Calculations on Bi₂Li₃S₆Tb (space group C2/m, No. 12) with r2SCAN shifted to the HSE06 gap (remark: 4f levels left out) yield a direct optical absorption onset E_onset at 1 μm⁻¹ of 3.15 eV, a calculated onset energy in excess of the band gap Eg of 0.52 eV, a direct optical absorption onset E_onset at 10 μm⁻¹ of 3.32 eV, a 589 nm absorption coefficient due to k-conserving transitions of 0.00 per μm and a theoretical maximum power conversion efficiency of a 0.5 μm thick solar cell from direct absorption of 2.9 %.

With r2SCAN shifted to the HSE06 gap, we obtain for Ca3Ti2O7 (space group Pbcn) a direct optical absorption onset E_onset at 1 μm⁻¹ of 4.31 eV, a calculated onset energy in excess of the band gap Eg of 0.18 eV, a direct optical absorption onset E_onset at 10 μm⁻¹ of 4.71 eV, a 589 nm absorption coefficient due to k-conserving transitions of 0.00 per μm and a theoretical maximum power conversion efficiency of a 0.5 μm thick solar cell from direct absorption of 0.0 %.

With r2SCAN+rVV10 shifted to the HSE06 gap, we obtain for C₁₉H₁₈FNO (space group P2₁, No. 4) a direct optical absorption onset E_onset at 1 μm⁻¹ of 4.36 eV, a calculated onset energy in excess of the band gap Eg of 0.00 eV, a direct optical absorption onset E_onset at 10 μm⁻¹ of 4.38 eV, a 589 nm absorption coefficient due to k-conserving transitions of 0.00 per μm and a theoretical maximum power conversion efficiency of a 0.5 μm thick solar cell from direct absorption of 0.0 %.

With r2SCAN shifted to the HSE06 gap, we obtain for Al₂₂Mg₇O₄₀ (space group Cm, No. 8) a direct optical absorption onset E_onset at 1 μm⁻¹ of 6.57 eV, a calculated onset energy in excess of the band gap Eg of 0.97 eV, a direct optical absorption onset E_onset at 10 μm⁻¹ of 7.85 eV, a 589 nm absorption coefficient due to k-conserving transitions of 0.00 per μm and a theoretical maximum power conversion efficiency of a 0.5 μm thick solar cell from direct absorption of 0.0 %.

With r2SCAN shifted to the HSE06 gap, we obtain for BaF₅Pu (space group P4/mmm, No. 123) a direct optical absorption onset E_onset at 1 μm⁻¹ of 5.94 eV, a calculated onset energy in excess of the band gap Eg of 2.30 eV, a direct optical absorption onset E_onset at 10 μm⁻¹ of 6.57 eV, a 589 nm absorption coefficient due to k-conserving transitions of 0.00 per μm and a theoretical maximum power conversion efficiency of a 0.5 μm thick solar cell from direct absorption of 0.0 %.

With r2SCAN shifted to the HSE06 gap, we obtain for La6PuO12 (space group R-3) a direct optical absorption onset E_onset at 1 μm⁻¹ of 3.57 eV, a calculated onset energy in excess of the band gap Eg of 0.82 eV, a direct optical absorption onset E_onset at 10 μm⁻¹ of 4.24 eV, a 589 nm absorption coefficient due to k-conserving transitions of 0.00 per μm and a theoretical maximum power conversion efficiency of a 0.5 μm thick solar cell from direct absorption of 1.9 %.

With r2SCAN+rVV10 shifted to the HSE06 gap, we obtain for C₁₅H₁₃FN₂O₃ (space group P1̄, No. 2) a direct optical absorption onset E_onset at 1 μm⁻¹ of 4.01 eV, a calculated onset energy in excess of the band gap Eg of 0.06 eV, a direct optical absorption onset E_onset at 10 μm⁻¹ of 4.02 eV, a 589 nm absorption coefficient due to k-conserving transitions of 0.00 per μm and a theoretical maximum power conversion efficiency of a 0.5 μm thick solar cell from direct absorption of 0.0 %.

Calculations on CuC₄ONH₇Cl (space group C2/m, No. 12) with r2SCAN+rVV10 shifted to the HSE06 gap yield a direct optical absorption onset E_onset at 1 μm⁻¹ of 4.37 eV, a calculated onset energy in excess of the band gap Eg of 0.23 eV, a direct optical absorption onset E_onset at 10 μm⁻¹ of 4.64 eV, a 589 nm absorption coefficient due to k-conserving transitions of 0.00 per μm and a theoretical maximum power conversion efficiency of a 0.5 μm thick solar cell from direct absorption of 0.0 %.

Calculations on γ-CaCl₂·4H₂O with r2SCAN+rVV10 shifted to the HSE06 gap yield a direct optical absorption onset E_onset at 1 μm⁻¹ of 7.11 eV, a calculated onset energy in excess of the band gap Eg of 0.17 eV, a direct optical absorption onset E_onset at 10 μm⁻¹ of 7.70 eV, a 589 nm absorption coefficient due to k-conserving transitions of 0.00 per μm and a theoretical maximum power conversion efficiency of a 0.5 μm thick solar cell from direct absorption of 0.0 %.

Calculations on BrClErH (space group P3̄m1, No. 164) with r2SCAN+rVV10 shifted to the HSE06 gap (remark: 4f levels left out) yield a direct optical absorption onset E_onset at 1 μm⁻¹ of 5.14 eV, a calculated onset energy in excess of the band gap Eg of 0.12 eV, a direct optical absorption onset E_onset at 10 μm⁻¹ of 5.23 eV, a 589 nm absorption coefficient due to k-conserving transitions of 0.00 per μm and a theoretical maximum power conversion efficiency of a 0.5 μm thick solar cell from direct absorption of 0.0 %.

With r2SCAN+U shifted to the HSE06 gap, we obtain for CuCo2F9 (space group C2) a direct optical absorption onset E_onset at 1 μm⁻¹ of 3.29 eV, a calculated onset energy in excess of the band gap Eg of 0.28 eV, a direct optical absorption onset E_onset at 10 μm⁻¹ of 3.50 eV, a 589 nm absorption coefficient due to k-conserving transitions of 0.00 per μm and a theoretical maximum power conversion efficiency of a 0.5 μm thick solar cell from direct absorption of 2.5 %.

With r2SCAN+rVV10 shifted to the HSE06 gap, we obtain for C8H10Br2Cl4N6O2Pd (space group P-1) a direct optical absorption onset E_onset at 1 μm⁻¹ of 3.45 eV, a calculated onset energy in excess of the band gap Eg of 0.10 eV, a direct optical absorption onset E_onset at 10 μm⁻¹ of 4.37 eV, a 589 nm absorption coefficient due to k-conserving transitions of 0.00 per μm and a theoretical maximum power conversion efficiency of a 0.5 μm thick solar cell from direct absorption of 1.3 %.

With r2SCAN shifted to the HSE06 gap, we obtain for O₁₂P₂SZr₂ (space group Cc, No. 9) a direct optical absorption onset E_onset at 1 μm⁻¹ of 6.23 eV, a calculated onset energy in excess of the band gap Eg of 0.06 eV, a direct optical absorption onset E_onset at 10 μm⁻¹ of 6.48 eV, a 589 nm absorption coefficient due to k-conserving transitions of 0.00 per μm and a theoretical maximum power conversion efficiency of a 0.5 μm thick solar cell from direct absorption of 0.0 %.

Calculations on BrF₆Na (space group R3̄, No. 148) with r2SCAN shifted to the HSE06 gap yield a direct optical absorption onset E_onset at 1 μm⁻¹ of 5.37 eV, a calculated onset energy in excess of the band gap Eg of 0.01 eV, a direct optical absorption onset E_onset at 10 μm⁻¹ of 5.38 eV, a 589 nm absorption coefficient due to k-conserving transitions of 0.00 per μm and a theoretical maximum power conversion efficiency of a 0.5 μm thick solar cell from direct absorption of 0.0 %.

With r2SCAN+rVV10 shifted to the HSE06 gap, we obtain for C₄H₄CdN₄O₆ (space group P2₁/c, No. 14) a direct optical absorption onset E_onset at 1 μm⁻¹ of 4.89 eV, a calculated onset energy in excess of the band gap Eg of 0.62 eV, a direct optical absorption onset E_onset at 10 μm⁻¹ of 5.11 eV, a 589 nm absorption coefficient due to k-conserving transitions of 0.00 per μm and a theoretical maximum power conversion efficiency of a 0.5 μm thick solar cell from direct absorption of 0.0 %.

With r2SCAN shifted to the HSE06 gap, we obtain for B₄O₇Yb (space group Pmn2₁, No. 31) a direct optical absorption onset E_onset at 1 μm⁻¹ of 5.29 eV, a calculated onset energy in excess of the band gap Eg of 0.35 eV, a direct optical absorption onset E_onset at 10 μm⁻¹ of 5.75 eV, a 589 nm absorption coefficient due to k-conserving transitions of 0.00 per μm and a theoretical maximum power conversion efficiency of a 0.5 μm thick solar cell from direct absorption of 0.0 %.

With r2SCAN shifted to the HSE06 gap, we obtain for CmAsO₃ (space group P2₁/m, No. 11) a direct optical absorption onset E_onset at 1 μm⁻¹ of 4.04 eV, a calculated onset energy in excess of the band gap Eg of 0.13 eV, a direct optical absorption onset E_onset at 10 μm⁻¹ of 4.57 eV, a 589 nm absorption coefficient due to k-conserving transitions of 0.00 per μm and a theoretical maximum power conversion efficiency of a 0.5 μm thick solar cell from direct absorption of 0.0 %.

Calculations on F₆FrInNi (space group Imma, No. 74) with r2SCAN+U shifted to the HSE06 gap yield a direct optical absorption onset E_onset at 1 μm⁻¹ of 5.73 eV, a calculated onset energy in excess of the band gap Eg of 1.00 eV, a direct optical absorption onset E_onset at 10 μm⁻¹ of 7.46 eV, a 589 nm absorption coefficient due to k-conserving transitions of 0.00 per μm and a theoretical maximum power conversion efficiency of a 0.5 μm thick solar cell from direct absorption of 0.0 %.

With r2SCAN+rVV10 shifted to the HSE06 gap, we obtain for C11H12O5 (space group Cc) a direct optical absorption onset E_onset at 1 μm⁻¹ of 4.91 eV, a calculated onset energy in excess of the band gap Eg of 0.08 eV, a direct optical absorption onset E_onset at 10 μm⁻¹ of 4.92 eV, a 589 nm absorption coefficient due to k-conserving transitions of 0.00 per μm and a theoretical maximum power conversion efficiency of a 0.5 μm thick solar cell from direct absorption of 0.0 %.

With r2SCAN shifted to the HSE06 gap, we obtain for K3NaAg2H6 (space group P-3m1) a direct optical absorption onset E_onset at 1 μm⁻¹ of 3.19 eV, a calculated onset energy in excess of the band gap Eg of 0.44 eV, a direct optical absorption onset E_onset at 10 μm⁻¹ of 3.90 eV, a 589 nm absorption coefficient due to k-conserving transitions of 0.00 per μm and a theoretical maximum power conversion efficiency of a 0.5 μm thick solar cell from direct absorption of 3.4 %.

With r2SCAN+rVV10 shifted to the HSE06 gap, we obtain for KCaBeCl5 (space group C2/c) a direct optical absorption onset E_onset at 1 μm⁻¹ of 7.25 eV, a calculated onset energy in excess of the band gap Eg of 0.15 eV, a direct optical absorption onset E_onset at 10 μm⁻¹ of 7.53 eV, a 589 nm absorption coefficient due to k-conserving transitions of 0.00 per μm and a theoretical maximum power conversion efficiency of a 0.5 μm thick solar cell from direct absorption of 0.0 %.

Calculations on O₄PSn (space group C2/m, No. 12) with r2SCAN shifted to the HSE06 gap yield a direct optical absorption onset E_onset at 1 μm⁻¹ of 4.85 eV, a calculated onset energy in excess of the band gap Eg of 0.29 eV, a direct optical absorption onset E_onset at 10 μm⁻¹ of 5.26 eV, a 589 nm absorption coefficient due to k-conserving transitions of 0.00 per μm and a theoretical maximum power conversion efficiency of a 0.5 μm thick solar cell from direct absorption of 0.0 %.

Calculations on Li2MgZnCl6 (space group R3) with r2SCAN shifted to the HSE06 gap yield a direct optical absorption onset E_onset at 1 μm⁻¹ of 5.68 eV, a calculated onset energy in excess of the band gap Eg of 0.04 eV, a direct optical absorption onset E_onset at 10 μm⁻¹ of 6.20 eV, a 589 nm absorption coefficient due to k-conserving transitions of 0.00 per μm and a theoretical maximum power conversion efficiency of a 0.5 μm thick solar cell from direct absorption of 0.0 %.

Calculations on Mg2InNbN4 (space group Pmn21) with r2SCAN shifted to the HSE06 gap yield a direct optical absorption onset E_onset at 1 μm⁻¹ of 4.15 eV, a calculated onset energy in excess of the band gap Eg of 0.46 eV, a direct optical absorption onset E_onset at 10 μm⁻¹ of 4.56 eV, a 589 nm absorption coefficient due to k-conserving transitions of 0.00 per μm and a theoretical maximum power conversion efficiency of a 0.5 μm thick solar cell from direct absorption of 0.0 %.

With r2SCAN+U shifted to the HSE06 gap, we obtain for FeMg₂O₆Sb (space group R3, No. 146) a direct optical absorption onset E_onset at 1 μm⁻¹ of 4.01 eV, a calculated onset energy in excess of the band gap Eg of 0.17 eV, a direct optical absorption onset E_onset at 10 μm⁻¹ of 4.57 eV, a 589 nm absorption coefficient due to k-conserving transitions of 0.00 per μm and a theoretical maximum power conversion efficiency of a 0.5 μm thick solar cell from direct absorption of 0.0 %.

Calculations on F₅LiTc (space group C2/c, No. 15) with r2SCAN shifted to the HSE06 gap yield a direct optical absorption onset E_onset at 1 μm⁻¹ of 4.43 eV, a calculated onset energy in excess of the band gap Eg of 0.80 eV, a direct optical absorption onset E_onset at 10 μm⁻¹ of 4.49 eV, a 589 nm absorption coefficient due to k-conserving transitions of 0.00 per μm and a theoretical maximum power conversion efficiency of a 0.5 μm thick solar cell from direct absorption of 0.0 %.

With r2SCAN shifted to the HSE06 gap, we obtain for AsO₆VZn (space group P3̄1c, No. 163) a direct optical absorption onset E_onset at 1 μm⁻¹ of 2.99 eV, a calculated onset energy in excess of the band gap Eg of 0.26 eV, a direct optical absorption onset E_onset at 10 μm⁻¹ of 3.13 eV, a 589 nm absorption coefficient due to k-conserving transitions of 0.00 per μm and a theoretical maximum power conversion efficiency of a 0.5 μm thick solar cell from direct absorption of 4.3 %.

Calculations on CrW2TeO12 (space group P1) with r2SCAN shifted to the HSE06 gap yield a direct optical absorption onset E_onset at 1 μm⁻¹ of 3.29 eV, a calculated onset energy in excess of the band gap Eg of 0.20 eV, a direct optical absorption onset E_onset at 10 μm⁻¹ of 3.50 eV, a 589 nm absorption coefficient due to k-conserving transitions of 0.00 per μm and a theoretical maximum power conversion efficiency of a 0.5 μm thick solar cell from direct absorption of 2.2 %.

Calculations on BiKO₁₂P₄ (space group P2₁/c, No. 14) with r2SCAN shifted to the HSE06 gap yield a direct optical absorption onset E_onset at 1 μm⁻¹ of 6.62 eV, a calculated onset energy in excess of the band gap Eg of 0.08 eV, a direct optical absorption onset E_onset at 10 μm⁻¹ of 6.69 eV, a 589 nm absorption coefficient due to k-conserving transitions of 0.00 per μm and a theoretical maximum power conversion efficiency of a 0.5 μm thick solar cell from direct absorption of 0.0 %.

Calculations on Ca5V3O13 (space group P63/m) with r2SCAN shifted to the HSE06 gap yield a direct optical absorption onset E_onset at 1 μm⁻¹ of 3.48 eV, a calculated onset energy in excess of the band gap Eg of 0.05 eV, a direct optical absorption onset E_onset at 10 μm⁻¹ of 5.92 eV, a 589 nm absorption coefficient due to k-conserving transitions of 0.00 per μm and a theoretical maximum power conversion efficiency of a 0.5 μm thick solar cell from direct absorption of 1.1 %.

With r2SCAN shifted to the HSE06 gap, we obtain for HK₃O₈Se₂ (space group C2/c, No. 15) a direct optical absorption onset E_onset at 1 μm⁻¹ of 6.54 eV, a calculated onset energy in excess of the band gap Eg of 0.62 eV, a direct optical absorption onset E_onset at 10 μm⁻¹ of 7.12 eV, a 589 nm absorption coefficient due to k-conserving transitions of 0.00 per μm and a theoretical maximum power conversion efficiency of a 0.5 μm thick solar cell from direct absorption of 0.0 %.

With r2SCAN+U shifted to the HSE06 gap, we obtain for BCaH₃NiO₁₀P₂ (space group C2/c, No. 15) a direct optical absorption onset E_onset at 1 μm⁻¹ of 6.35 eV, a calculated onset energy in excess of the band gap Eg of 0.04 eV, a direct optical absorption onset E_onset at 10 μm⁻¹ of 6.40 eV, a 589 nm absorption coefficient due to k-conserving transitions of 0.00 per μm and a theoretical maximum power conversion efficiency of a 0.5 μm thick solar cell from direct absorption of 0.0 %.